Simulation summary

Task: estimate the MACE-MPA-0+D3(BJ) (machine-learned potential) result for monoclinic GeHfN2O (Cm, No. 8).
Answer: unit cell volume 308.2 Å³ and number of formula units Z 4

Task: estimate the LDA result for orthorhombic Fe3Cr5 (Cmmm, No. 65) (remark: doubtful).
Answer: unit cell volume 166.8 Å³ and number of formula units Z 2

Task: estimate the GGA-PBEsol result for HfNiAg (I4mm).
Answer: unit cell volume (Z = 2) 95.09 Å³

Q: What does r²SCAN give for rhombohedral IrNaS2 (R3m, No. 160)?
A: The conventional cell volume (hexagonal axes, 12 atoms) is 217.8 Å³.

Q: What does r2SCAN+U give for Sr3Mn2O7 (I4/mmm)?
A: The volume of the unit cell (24 atoms) is 289.4 Å³.

Task: estimate the r2SCAN+rVV10 result for monoclinic AgRbHCl3 (C2/m, No. 12).
Answer: unit cell volume (24 atoms) 611.5 Å³

Q: What does rev-vdW-DF2 give for orthorhombic HfCaS3 (Cmcm, No. 63)?
A: The volume of the conventional unit cell is 413.4 Å³ and the number of atoms in the cell is 20.

Task: estimate the GGA-PBEsol result for hexagonal GaZr2 (P63/mmc, No. 194).
Answer: volume of the conventional unit cell (6 atoms) 116.0 Å³

Task: estimate the SevenNet-l3i5+D3(BJ) (machine-learned potential) result for cubic AlP.
Answer: unit-cell volume 161.6 Å³ and number of atoms in the cell 8

Q: What does r²SCAN give for monoclinic Ga4CdO7 (C2/c, No. 15)?
A: The unit-cell volume (Z = 4) is 636.0 Å³.

Task: estimate the GGA-PBEsol result for orthorhombic Sr3GeO4 (Amm2, No. 38).
Answer: conventional cell volume (16 atoms) 256.6 Å³

Task: estimate the r²SCAN result for Li3N (Pm-3m).
Answer: unit cell volume 57.60 Å³, number of formula units Z 1 and volume per atom 14.40 Å³

Q: What does GGA-PBEsol give for tetragonal In5AuSc (P4/mmm, No. 123)?
A: The unit-cell volume is 160.2 Å³, the number of formula units Z is 1 and the volume per atom is 22.88 Å³.

Q: What does GGA-PBEsol give for orthorhombic TiAl2N3 (Cmmm, No. 65)?
A: The cell volume (24 atoms) is 209.5 Å³.

Task: estimate the r2SCAN+rVV10 result for CaPtN (P-6m2).
Answer: cell volume 58.53 Å³ and number of formula units Z 1

Task: estimate the r²SCAN result for orthorhombic TaScB4 (Immm, No. 71).
Answer: unit cell volume (Z = 2) 112.3 Å³ and volume per atom 9.360 Å³

Task: estimate the GGA-PBE result for monoclinic HfLi2O3 (C2/c, No. 15).
Answer: unit cell volume 246.0 Å³ and number of atoms in the cell 24

Task: estimate the r2SCAN+rVV10 result for TlAlSBr2 (P21).
Answer: unit cell volume 294.1 Å³ and number of formula units Z 2

Q: What does r²SCAN give for HfSiC2 (P3m1)?
A: The conventional cell volume (20 atoms) is 262.1 Å³.

Q: What does r²SCAN give for rhombohedral WTiC2 (R-3m, No. 166)?
A: The volume of the unit cell (hexagonal axes, 12 atoms) is 122.3 Å³.

Task: estimate the vdW-DF2 result for CoNiCuAl2 (P3m1).
Answer: cell volume 72.07 Å³ and number of formula units Z 1

Task: estimate the r²SCAN result for ZrTa2C2 (Cm).
Answer: unit cell volume 410.1 Å³ and number of formula units Z 6

Q: What does PET-OMat-S (machine-learned potential) give for orthorhombic Bi5Sc10Sb3Te2 (Amm2, No. 38)?
A: The unit cell volume is 1062 Å³, the number of atoms in the cell is 40 and the volume per atom is 26.55 Å³.

Task: estimate the MS1 result for cubic InCuNiHf (F-43m, No. 216).
Answer: unit-cell volume (16 atoms) 245.0 Å³